Simulation summary

crystal & symmetry & theory & result \\
\hline
FePt4Ni4 & I4/mmm, #139 & EAM (force field) & cell volume 223.2 Å³; number of atoms in the cell 18; volume per atom 12.40 Å³ \\
ordered Sn0.25Si0.75 & C2, #5 & DFT (PBE) & unit cell volume 342.1 Å³; number of atoms in the cell 16; volume per atom 21.38 Å³ \\
Ru2Pd3Si10 & I4/mmm & DFT-LDA & unit cell volume (30 atoms) 455.8 Å³; volume per atom 15.19 Å³ \\
TaOF3 & Cmcm & DFT (PBE) & conventional cell volume 312.4 Å³; number of formula units Z 4 \\
Ba4Zr3O10 & I4/mmm, #139 & r2SCAN meta-GGA & cell volume V (34 atoms) 534.8 Å³ \\
LuThAl6 & P-6m2, #187 & DFT (PBEsol) & cell volume V 157.2 Å³; number of atoms in the cell 8 \\
MgAl10O16 & R3m, #160 & r2SCAN meta-GGA & volume of the conventional unit cell (hexagonal axes) 750.9 Å³; number of formula units Z 3; volume per atom 9.270 Å³ \\
SiSBr2 & C2/m & rVV10 & unit cell volume 424.9 Å³; number of formula units Z 4; volume per atom 26.56 Å³ \\
Sr3IrC & Cmcm, #63 & r2SCAN+rVV10 & unit cell volume (Z = 4) 697.6 Å³; volume per atom 34.88 Å³ \\
platinum & - & r2SCAN meta-GGA & unit cell volume 61.17 Å³; number of atoms in the cell 4; volume per atom 15.29 Å³ \\
TiTaSi4 & F222, #22 & DFT (PBEsol) & unit cell volume 337.5 Å³; number of atoms in the cell 24; volume per atom 14.06 Å³ \\
InB3N2P2 & P-6m2, #187 & DFT-LDA & volume of the unit cell 114.9 Å³; number of atoms in the cell 8 \\